DFT-r2SCAN run on ZnN6 (space group C2) finished: bulk modulus K = 20 GPa
Stillinger-Weber (force field) run on ordered Cd0.625Hg0.375Se0.75Te0.25 (space group R3m), +0.75% uniaxial strain along [1-100] finished: atomic volume = 29 Å^3/atom
DFT-HSE06 run on WNb (space group P4/nmm), (001) face, 12.9 Å film (remark: doubtful: it includes the strain energy of another functional's geometry) finished: specific surface energy = 3.2 J m-2
HSE06 + SOC run on Ba3AsN (space group C2/m), holes in the valence band finished: maximum power factor divided by relaxation time at 300 K with a Seebeck coefficient magnitude of at least 100 μV/K = 2.3 ×10¹⁰ W/(m K² s), maximum power factor divided by relaxation time at 600 K with a Seebeck coefficient magnitude of at least 100 μV/K = 14 ×10¹⁰ W/(m K² s)